Calculated properties

r2SCAN+rVV10 predicts that TlBiBr4 (C2/c) has an electrons per atom (filled shells, Tl 6s) of 2.0, a band centre from the valence band top (filled shells, Tl 6s) of -3.38 eV, an electrons per atom (filled shells, Tl 6p) of 0.8, an electrons per atom (filled shells, Bi 6s) of 2.0, a band centre from the valence band top (filled shells, Bi 6s) of -9.52 eV and an electrons per atom (filled shells, Bi 6p) of 2.0.

r2SCAN gives Li₂SbSe₃ (C2/m, #12) an electrons per atom (filled shells, Sb 5s) of 1.7, a band centre from the Fermi level (filled shells, Sb 5s) of -9.04 eV, an electrons per atom (filled shells, Sb 5p) of 2.5, an electrons per atom (filled shells, Se 4p) of 4.8 and a band centre from the Fermi level (filled shells, Se 4p) of -2.40 eV.

r2SCAN predicts that Ti2Zn2In (Cmmm) has an electrons per atom (filled shells, Ti 3d) of 3.1, a band centre from the Fermi level (filled shells, Ti 3d) of -1.31 eV, an electrons per atom (filled shells, Zn 3d) of 9.9, a band centre from the Fermi level (filled shells, Zn 3d) of -7.41 eV, an electrons per atom (filled shells, In 5s) of 1.2 and a band centre from the Fermi level (filled shells, In 5s) of -6.38 eV.

r2SCAN+rVV10 gives Br₃ClPdTl₂ (Amm2, #38) an electrons per atom (filled shells, Tl 6s) of 2.0, a band centre from the valence band top (filled shells, Tl 6s) of -3.82 eV, an electrons per atom (filled shells, Tl 6p) of 0.8, an electrons per atom (filled shells, Pd 4d) of 8.9, a band centre from the valence band top (filled shells, Pd 4d) of -2.14 eV and an electrons per atom (filled shells, Br 4p) of 5.3.

r2SCAN gives BBiO₁₂S₃ (C2/c, #15) an electrons per atom (filled shells, Bi 6s) of 1.9, a band centre from the valence band top (filled shells, Bi 6s) of -7.72 eV, an electrons per atom (filled shells, Bi 6p) of 1.1, a band centre from the valence band top (filled shells, Bi 6p) of -5.91 eV, an electrons per atom (filled shells, B 2p) of 1.1 and a band centre from the valence band top (filled shells, B 2p) of -7.85 eV.

r2SCAN+rVV10 gives Au5Bi2Sb2 (C2/m) an electrons per atom (filled shells, Sb 5s) of 1.8, a band centre from the Fermi level (filled shells, Sb 5s) of -9.51 eV, an electrons per atom (filled shells, Sb 5p) of 3.4 and a band centre from the Fermi level (filled shells, Sb 5p) of -3.75 eV.

r2SCAN predicts that Ba₃Ge₁₆Ir₄ (I4/mmm, #139) has an electrons per atom (filled shells, Ba 5p) of 6.0, a band centre from the Fermi level (filled shells, Ba 5p) of -13.61 eV, an electrons per atom (filled shells, Ir 5d) of 8.1, a band centre from the Fermi level (filled shells, Ir 5d) of -3.18 eV, an electrons per atom (filled shells, Ge 4s) of 1.5 and a band centre from the Fermi level (filled shells, Ge 4s) of -8.45 eV.

r2SCAN+rVV10 gives Br₃Cl₄Pb₂Rb₃ (Imm2, #44) an electrons per atom (filled shells, Rb 4p) of 6.0, a band centre from the valence band top (filled shells, Rb 4p) of -10.24 eV, an electrons per atom (filled shells, Pb 6s) of 1.9, a band centre from the valence band top (filled shells, Pb 6s) of -6.56 eV, an electrons per atom (filled shells, Pb 6p) of 1.4 and an electrons per atom (filled shells, Br 4p) of 5.5.

r2SCAN+rVV10 gives NdRbS₂ (R3̄m, #166) an electrons per atom (filled shells, Rb 4p) of 6.0, a band centre from the valence band top (filled shells, Rb 4p) of -9.92 eV, an electrons per atom (filled shells, Nd 5d) of 1.8, an electrons per atom (filled shells, S 3p) of 4.9 and a band centre from the valence band top (filled shells, S 3p) of -1.21 eV.

r2SCAN+rVV10 gives AuNaTe₃Th (Cmcm, #63) an electrons per atom (filled shells, Au 5d) of 9.7, a band centre from the valence band top (filled shells, Au 5d) of -4.20 eV, an electrons per atom (filled shells, Th 6d) of 2.5, an electrons per atom (filled shells, Th 5f) of 0.6, a band centre from the valence band top (filled shells, Th 5f) of -1.39 eV and an electrons per atom (filled shells, Te 5s) of 1.8.

r2SCAN gives N₆Ti₄Y (Cmcm, #63) an electrons per atom (filled shells, Y 4d) of 1.4, a band centre from the Fermi level (filled shells, Y 4d) of -4.22 eV, an electrons per atom (filled shells, Ti 3d) of 2.2, a band centre from the Fermi level (filled shells, Ti 3d) of -4.43 eV, an electrons per atom (filled shells, N 2p) of 4.1 and a band centre from the Fermi level (filled shells, N 2p) of -4.32 eV.

r2SCAN gives BiCm3O3 (C2/m) an electrons per atom (filled shells, Cm 5f) of 7.1, a band centre from the valence band top (filled shells, Cm 5f) of -3.75 eV, an electrons per atom (filled shells, O 2p) of 4.8 and a band centre from the valence band top (filled shells, O 2p) of -5.53 eV.

r2SCAN+U gives LaMn₄O₁₂Sr₃ (Pmm2, #25) an electrons per atom (filled shells, La 5d) of 1.1, a band centre from the Fermi level (filled shells, La 5d) of -3.48 eV, an electrons per atom (filled shells, La 4f) of 0.2, a band centre from the Fermi level (filled shells, La 4f) of -2.46 eV, an electrons per atom (filled shells, Mn 3d) of 4.8 and a band centre from the Fermi level (filled shells, Mn 3d) of -4.57 eV.

r2SCAN+rVV10 predicts that PdRh₂Te₆ (C2/m, #12) has an electrons per atom (filled shells, Pd 4d) of 9.1, a band centre from the Fermi level (filled shells, Pd 4d) of -3.94 eV, an electrons per atom (filled shells, Rh 4d) of 8.3, a band centre from the Fermi level (filled shells, Rh 4d) of -3.02 eV, an electrons per atom (filled shells, Te 5s) of 1.8 and a band centre from the Fermi level (filled shells, Te 5s) of -11.97 eV.

r2SCAN+rVV10 predicts that La4NBrCl4 (C2/m) has an electrons per atom (filled shells, La 5d) of 1.8, a band centre from the Fermi level (filled shells, La 5d) of -2.85 eV, an electrons per atom (filled shells, La 4f) of 0.2, a band centre from the Fermi level (filled shells, La 4f) of -3.04 eV, an electrons per atom (filled shells, N 2p) of 3.9 and a band centre from the Fermi level (filled shells, N 2p) of -3.38 eV.

r2SCAN predicts that CaMg₅Rh₆ (Immm, #71) has an electrons per atom (filled shells, Rh 4d) of 8.9 and a band centre from the Fermi level (filled shells, Rh 4d) of -1.69 eV.

r2SCAN predicts that CrNiSb₂ (P3̄m1, #164) has an electrons per atom (filled shells, Cr 3d) of 5.0, a band centre from the Fermi level (filled shells, Cr 3d) of -2.07 eV, an electrons per atom (filled shells, Ni 3d) of 8.9, a band centre from the Fermi level (filled shells, Ni 3d) of -2.47 eV, an electrons per atom (filled shells, Sb 5s) of 1.7 and a band centre from the Fermi level (filled shells, Sb 5s) of -9.93 eV.

r2SCAN gives AuGaS₂ (Cc, #9) an electrons per atom (filled shells, Au 5d) of 9.6, a band centre from the valence band top (filled shells, Au 5d) of -3.43 eV, an electrons per atom (filled shells, Ga 4s) of 1.0, a band centre from the valence band top (filled shells, Ga 4s) of -8.27 eV, an electrons per atom (filled shells, Ga 4p) of 1.7 and an electrons per atom (filled shells, S 3p) of 4.6.

r2SCAN+rVV10 predicts that ordered ZrSe₀.₅S₁.₅ (Pmn2₁, #31) has an electrons per atom (filled shells, Zr 4d) of 2.6, an electrons per atom (filled shells, Se 4p) of 4.5, a band centre from the valence band top (filled shells, Se 4p) of -1.96 eV, an electrons per atom (filled shells, S 3p) of 4.6 and a band centre from the valence band top (filled shells, S 3p) of -2.55 eV.

r2SCAN gives LiCm(CO₃)₂ (C2/c, #15) an electrons per atom (filled shells, O 2p) of 4.7 and a band centre from the valence band top (filled shells, O 2p) of -3.64 eV.

r2SCAN+U predicts that Ca₃CuNi₂O₁₆P₄ (C2/c, #15) has an electrons per atom (filled shells, Cu 3d) of 9.2, a band centre from the valence band top (filled shells, Cu 3d) of -3.49 eV, an electrons per atom (filled shells, Ni 3d) of 8.2, a band centre from the valence band top (filled shells, Ni 3d) of -2.54 eV, an electrons per atom (filled shells, P 3p) of 1.0 and a band centre from the valence band top (filled shells, P 3p) of -5.15 eV.

r2SCAN predicts that Sc3RhAl3Sn2 (P-62m) has an electrons per atom (filled shells, Sc 3d) of 1.9, a band centre from the Fermi level (filled shells, Sc 3d) of -2.13 eV, an electrons per atom (filled shells, Rh 4d) of 8.4, a band centre from the Fermi level (filled shells, Rh 4d) of -3.20 eV, an electrons per atom (filled shells, Al 3p) of 2.3 and a band centre from the Fermi level (filled shells, Al 3p) of -3.73 eV.

r2SCAN predicts that Ga₆InZn₂ (C2/m, #12) has an electrons per atom (filled shells, Ga 4s) of 1.2, a band centre from the Fermi level (filled shells, Ga 4s) of -5.96 eV, an electrons per atom (filled shells, Ga 4p) of 2.1 and a band centre from the Fermi level (filled shells, Ga 4p) of -3.82 eV.

r2SCAN predicts that Ag₂Al₆Ca₃In (R3̄m, #166) has an electrons per atom (filled shells, Al 3p) of 2.6 and a band centre from the Fermi level (filled shells, Al 3p) of -3.02 eV.

r2SCAN+rVV10 gives C16H14Br2N2 (P21/c) an electrons per atom (filled shells, Br 4p) of 5.0 and a band centre from the valence band top (filled shells, Br 4p) of -2.42 eV.

r2SCAN+rVV10 predicts that BaS₃Sr₂ (P3̄m1, #164) has an electrons per atom (filled shells, Ba 5p) of 6.0, a band centre from the valence band top (filled shells, Ba 5p) of -11.57 eV, an electrons per atom (filled shells, S 3p) of 5.5 and a band centre from the valence band top (filled shells, S 3p) of -0.98 eV.

r2SCAN predicts that HfRh3Ga2 (P-3m1) has an electrons per atom (filled shells, Ga 4p) of 2.2 and a band centre from the Fermi level (filled shells, Ga 4p) of -4.37 eV.

r2SCAN gives Cu₄PtZn₅ (P4/mmm, #123) an electrons per atom (filled shells, Pt 5d) of 9.3, a band centre from the Fermi level (filled shells, Pt 5d) of -3.70 eV, an electrons per atom (filled shells, Cu 3d) of 9.8, a band centre from the Fermi level (filled shells, Cu 3d) of -3.44 eV, an electrons per atom (filled shells, Zn 3d) of 10 and a band centre from the Fermi level (filled shells, Zn 3d) of -7.74 eV.

r2SCAN+U predicts that CrFe₃O₂₄P₆V₂ (P1, #1) has an electrons per atom (filled shells, Fe 3d) of 5.6, a band centre from the valence band top (filled shells, Fe 3d) of -6.16 eV, an electrons per atom (filled shells, Cr 3d) of 4.0, a band centre from the valence band top (filled shells, Cr 3d) of -2.26 eV, an electrons per atom (filled shells, V 3d) of 3.0 and a band centre from the valence band top (filled shells, V 3d) of -2.12 eV.

r2SCAN predicts that AlAuSr (P6̄m2, #187) has an electrons per atom (filled shells, Au 5d) of 9.7, a band centre from the Fermi level (filled shells, Au 5d) of -4.99 eV, an electrons per atom (filled shells, Al 3p) of 2.7 and a band centre from the Fermi level (filled shells, Al 3p) of -2.03 eV.

r2SCAN gives GaIn₂Sn (P4/mmm, #123) an electrons per atom (filled shells, In 5s) of 1.3, a band centre from the Fermi level (filled shells, In 5s) of -4.67 eV, an electrons per atom (filled shells, In 5p) of 1.7, a band centre from the Fermi level (filled shells, In 5p) of -3.95 eV, an electrons per atom (filled shells, Ga 4s) of 1.5 and a band centre from the Fermi level (filled shells, Ga 4s) of -5.00 eV.

r2SCAN predicts that Rh₆SbSn (Fm3̄m, #225) has an electrons per atom (filled shells, Sb 5s) of 1.6, a band centre from the Fermi level (filled shells, Sb 5s) of -9.95 eV, an electrons per atom (filled shells, Sb 5p) of 3.0 and a band centre from the Fermi level (filled shells, Sb 5p) of -4.98 eV.